Computed values

| crystal | symmetry | theory | remark | result |
|---|---|---|---|---|
| Lu2(CN2)Br4 | C2/m | r²SCAN+D4 | - | unit cell volume (Z = 2) 459.5 Å³ |
| hexagonal-diamond Ge | - | rev-vdW-DF2 | - | unit cell volume (4 atoms) 96.85 Å³ |
| PdO2 | P-3m1 | vdW-DF3-opt1 | - | unit cell volume 33.58 Å³; number of formula units Z 1 |
| Pb2GeO4 | Fddd | HSE | - | unit cell volume (Z = 8) 926.9 Å³; volume per atom 16.55 Å³ |
| NbNi | P4/mmm | PET-OMat-S (machine-learned potential) | - | unit cell volume (2 atoms) 28.73 Å³; volume per atom 14.36 Å³ |
| ZrSiO4 | Fmmm | SevenNet-0 (machine-learned potential) | - | unit cell volume 1180 Å³; number of formula units Z 8 |
| MnFe2 | Fmmm | GGA-PBEsol | - | unit cell volume 128.5 Å³; number of atoms in the cell 12; volume per atom 10.71 Å³ |
| Ca2AsI | R-3m | r²SCAN | - | unit cell volume (hexagonal axes) 372.4 Å³; number of atoms in the cell 12; volume per atom 31.03 Å³ |
| Rh2Pd | P-3m1 | r²SCAN | - | unit cell volume 42.32 Å³; number of atoms in the cell 3 |
| CsSnI3 | Pnma | B3LYP | it relaxed far from the starting structure | unit cell volume 1023 Å³; number of formula units Z 4 |
| Al2Ga2TeSe2S | Pm | PET-MAD-S 1.6+D3(BJ) (machine-learned potential) | - | unit cell volume 204.2 Å³; number of atoms in the cell 8 |
| PbHgS2 | R3m | PET-OMat-S (machine-learned potential) | - | unit cell volume (hexagonal axes, Z = 3) 377.0 Å³ |